monoclinic Ag24Sb7AsS32 (space group Cm) by r2SCANh => magnetic moment 0.00 μB/formula unit
triclinic ReTe2Cl12 (space group P-1) by r2SCAN+rVV10 => net magnetic moment 0.00 μB per formula unit
cubic HfTiF6 (space group Fm-3m) by PBEsol+SOC (remark: other calculations of this phase find no net moment) => magnetic moment 2.00 μB/formula unit
CrAu4 (space group I4/m) by PW91 (remark: other calculations of this phase find no net moment) => magnetic moment per formula unit 3.85 μB
tetragonal LaMnPdSb2 (space group P4/nmm) by LDA (remark: another spin order may be lower) => magnetic moment 3.20 μB per formula unit
monoclinic TlBiF8 (space group P21) by r2SCAN+rVV10 => magnetic moment 0.00 μB per formula unit
monoclinic LiInGe2O6 (space group C2/c) by r2SCAN => total magnetic moment per formula unit 0.00 μB
monoclinic Li3Co4BiO8 (space group C2/m) by PBE+U => total spin moment 0.00 μB/formula unit
MoAl (space group P4/mmm) by r2SCAN => total spin moment 0.00 μB/formula unit
NiS (space group Cmcm) by r2SCAN => magnetic moment 0.00 μB/formula unit
orthorhombic IrCo2Al (space group Immm) by PW91 (remark: another spin order may be lower) => total spin moment 3.41 μB/formula unit
rhombohedral Al4C3 (space group R-3m) by r2SCAN => net moment per formula unit 0.00 μB
hexagonal RbScO2 (space group P63/mmc) by HSE06 => total spin moment 0.00 μB/formula unit
Y3HfPt4PbBi3 (space group I222) by r2SCAN => total spin moment per formula unit 0.00 μB
hexagonal FeTiAs (space group P-62m) by TM (remark: other calculations of this phase find no net moment) => net magnetic moment 2.02 μB per formula unit
Nb6FeGa2 (space group P-62m) by r2SCAN => magnetic moment 0.40 μB/formula unit
rhombohedral Sb2Te3 (space group R-3m) by r2SCAN+rVV10 => net moment 0.00 μB/formula unit
V2CrRh5 (space group Amm2) by WC (remark: not the ground state) => magnetic moment 2.02 μB per formula unit
trigonal Na2HgSe2 (space group P3m1) by r2SCAN+rVV10 => net moment m per formula unit 0.00 μB
LuAsO3 (space group Pnma) by r2SCAN => magnetic moment per formula unit 0.00 μB
cubic SrAlO3 (space group Pm-3m) by r2SCAN => total spin moment per formula unit 1.0 μB
tetragonal Au2AgGa (space group I-4) by r2SCAN => total magnetic moment 0.00 μB/formula unit
NpSnBr6 (space group C2/m) by r2SCAN+rVV10 => net magnetisation 0.00 μB per formula unit
cubic Fe9Rh3Si4 (space group P-43m) by PBE => magnetic moment 18.93 μB per formula unit